Q: What does r²SCAN give for Ti$_{4}$C$_{2}$SnP (P$\bar{6}$m2, No. 187)?
A: The average volume per atom is 13.7 Å3/atom.